Computed values

formula & symmetry & system & theory & Seebeck coefficient calculated with AMSET at 300 K and a hole concentration of 10¹⁹ cm⁻³ [μV/K] \\
\hline
rhombohedral SmInSe2 & R-3m & temperature: 300, carriers: holes, doping: 19 & AMSET in r²SCAN with spin-orbit coupling & 132 \\
Li2Mg2Se3 & R-3m & temperature: 300, bands: hse06, carriers: holes, doping: 19 & AMSET (r²SCAN's bands fitted to HSE06's, with spin-orbit coupling) & 254 \\